Simulation summary

[r²SCAN] C3 Ca1 Zr5 (P4/mmm): unit-cell volume = 160.6 Å³, number of atoms in the cell = 9, volume per atom = 17.84 Å³
[r²SCAN] In2 P1 Pt8 (P4/mmm): volume of the conventional unit cell (Z = 1) = 175.0 Å³
[LAK] cadmium telluride (CdTe) (P63/mmc): unit cell volume (Z = 2) = 122.3 Å³
[PBEsol] ordered In0.2Al0.8P (Imm2): cell volume = 426.6 Å³, number of atoms in the cell = 20
[r2SCAN+rVV10] Co1 Ga1 Hf1 S5 (P-1): cell volume (32 atoms) = 606.7 Å³
[PBE] ZnMg2N2 (P-3m1): volume of the unit cell = 58.04 Å³, number of atoms in the cell = 5
[r2SCAN+D3(BJ)] Hf2 S4 Se1 Ta1 Te1 (Cm): unit-cell volume (Z = 2) = 418.7 Å³
[SCAN] cubic cadmium selenide (F-43m): unit-cell volume (Z = 4) = 229.7 Å³, volume per atom = 28.72 Å³